monoclinic As2TeS2 (space group #14) | at 0 K, the Pockels tensor | largest linear electro-optic coefficient at constant strain: 0.00 pm/V | best-direction ratio of clamped n³r to the dielectric constant along the field: 0.00 pm/V | maximum n³r (clamped): 0.00 pm/V
monoclinic RbLiTiF6 (space group #14) | at 0 K, the Pockels tensor | largest linear electro-optic coefficient at constant strain: 0.00 pm/V | constant-strain EO figure of merit n³r in the most favorable direction: 0.0 pm/V | max. n³r^S/ε (ε parallel to the field): 0.00 pm/V